Formula	Symmetry	Theory	Result
Ca<sub>3</sub>Mg<sub>3</sub>Ge<sub>2</sub>O<sub>2</sub>	Fmm2, orthorhombic	DFT (r2SCAN)	average volume per atom 18 A^3/atom
MgZnO<sub>2</sub>	P-4m2, tetragonal	DFT (PBEsol)	elastic stiffness coefficient c<sub>33</sub> 148.2 GPa; elastic stiffness coefficient c<sub>44</sub> 70.45 GPa; Voigt-Reuss-Hill Poisson ratio ν<sub>VRH</sub> 0.356; isotropic aggregate V<sub>P</sub> 6.661 km s⁻¹; polycrystalline transverse sound velocity 3.152 km s⁻¹; Debye temperature derived from elastic moduli 463.2 K
AgMnF4·4H2O	P2_1/m, no. 11	r²SCAN+U+rVV10	mean Bader effective charge Q<sub>B</sub> of Ag 0.75 e; mean Bader effective charge Q<sub>B</sub> of Mn 2.01 e; mean Bader effective charge Q<sub>B</sub> of O -1.23 e; mean Bader effective charge Q<sub>B</sub> of H 0.66 e; mean Bader effective charge Q<sub>B</sub> of F -0.77 e
IrAs3O9	P-1	r²SCAN shifted to the HSE06 gap	calculated absorption onset relative to the band gap 0.56 eV; direct optical absorption onset E<sub>onset</sub> at 10 μm⁻¹ 3.63 eV; α at 589 nm (direct transitions only) 0.00 per μm; ideal PCE at 0.5 μm absorber thickness (direct transitions only) 3.1 %